Simulation summary

Task: estimate the PBEsol+DMFT result for Mo1 O8 Ti2 Zr1 in P422, No. 89 (under 4.5 GPa).
Answer: largest lasting moment of a d shell in the paramagnet 1.796 μB and largest instantaneous moment of a d shell 2.151 μB

Task: estimate the PBEsol+DMFT result for Co1 Pt3 in P4/nmm, No. 129.
Answer: largest lasting moment of a d shell in the paramagnet 1.300 μB, largest instantaneous moment of a d shell 1.799 μB and mass enhancement of the quasiparticles 2.443

Q: What does PBEsol+DMFT give for Ge1 Mn4 Si3 Sr2 in Amm2, No. 38 (under 4 GPa)?
A: The largest lasting moment of a d shell in the paramagnet is 1.959 μB and the largest instantaneous moment of a d shell is 2.624 μB.

Task: estimate the PBEsol+DMFT result for F6 N1 O2 Ru1 in Cmmm, No. 65 (under 6 GPa).
Answer: largest lasting moment of a d shell in the paramagnet 2.591 μB and largest instantaneous moment of a d shell 2.824 μB

Q: What does PBEsol+DMFT give for CoCr2TiSe6 in R3?
A: The largest lasting moment of a d shell in the paramagnet is 3.178 μB and the largest instantaneous moment of a d shell is 3.410 μB.

Q: What does PBEsol+DMFT give for Ru1 Ta1 W4 in P-3m1, No. 164?
A: The largest lasting moment of a d shell in the paramagnet is 0.189 μB, the largest instantaneous moment of a d shell is 1.544 μB and the mass enhancement of the quasiparticles is 1.075.

Q: What does PBEsol+DMFT give for Au3 Nb1 Te4 in P-42m, No. 111?
A: The largest lasting moment of a d shell in the paramagnet is 0.030 μB, the largest instantaneous moment of a d shell is 1.761 μB and the mass enhancement of the quasiparticles is 1.051.

Task: estimate the PBEsol+DMFT result for neutral interstitial carbon (C_i) in Ni2 Si3 V1 in P-4m2, No. 115 (24-atom simulation cell).
Answer: largest lasting moment of a d shell in the paramagnet 0.543 μB and largest instantaneous moment of a d shell 1.973 μB

Q: What does PBEsol+DMFT give for Co7 Fe1 in Fm-3m, No. 225?
A: The largest lasting moment of a d shell in the paramagnet is 1.933 μB and the largest instantaneous moment of a d shell is 2.431 μB.

Q: What does PBEsol+DMFT give for rubidium at the cesium position (Rb_Cs) in Br2 Cl4 Cs2 V1 in I4/mmm, No. 139 (site fraction 1/8)?
A: The largest lasting moment of a d shell in the paramagnet is 1.094 μB and the largest instantaneous moment of a d shell is 1.693 μB.

Q: What does PBEsol+DMFT give for TaNi4Al3 in P4/mmm?
A: The largest lasting moment of a d shell in the paramagnet is 0.076 μB, the largest instantaneous moment of a d shell is 0.998 μB and the mass enhancement of the quasiparticles is 1.165.

Task: estimate the PBEsol+DMFT result for Mn1 Mo1 O6 Pb2 in I4/m, No. 87.
Answer: largest lasting moment of a d shell in the paramagnet 4.550 μB and largest instantaneous moment of a d shell 4.601 μB

Task: estimate the PBEsol+DMFT result for L12 PtCo3 (biaxially strained by -1.6% in the (110) plane).
Answer: largest lasting moment of a d shell in the paramagnet 0.813 μB, largest instantaneous moment of a d shell 1.642 μB and mass enhancement of the quasiparticles 2.195

Task: estimate the PBEsol+DMFT result for Cr1 Cs1 Te2 in R-3m, No. 166.
Answer: largest lasting moment of a d shell in the paramagnet 3.485 μB and largest instantaneous moment of a d shell 3.670 μB

Q: What does PBEsol+DMFT give for cubic SrFeO3?
A: The largest lasting moment of a d shell in the paramagnet is 3.703 μB and the largest instantaneous moment of a d shell is 3.871 μB.

Task: estimate the PBEsol+DMFT result for tin at the indium position (SnIn) (4-fold site) in In4 Mg1 Mn1 S8 in R3m, No. 160 (site fraction 1/8) (remark: not the ground state).
Answer: largest lasting moment of a d shell in the paramagnet 4.476 μB and largest instantaneous moment of a d shell 4.521 μB